First-principles data

Formula	Space group	Case	Functional	Remark	Sommerfeld coefficient γ [mJ/(mol K²)]
LuCoPO	P4/nmm	+1.5% biaxial strain in the (001) plane	PBEsol+DMFT	-	8.724
WCr2(001) slab	I4/mmm, No. 139	13.2 Å film	PBEsol+DMFT	-	22.878
NiZrGeAs	P4/nmm, No. 129	+0.75% shear strain between [110] and [001]	PBEsol+DMFT	-	7.644
Co3PdPtNi3	Fmmm, No. 69	-	PBEsol+DMFT	-	230.08
MnB4	Immm, No. 71	-	PBEsol+DMFT	-	10.640
HfZrIrCo	F-43m, No. 216	-	PBEsol+DMFT	not the ground state	21.180
Co5CuTi6	Cmmm	-	PBEsol+DMFT	-	50.26
HfZrTiNi4As3P	Pm	+1% biaxial strain in the (001) plane	PBEsol+DMFT	-	5.13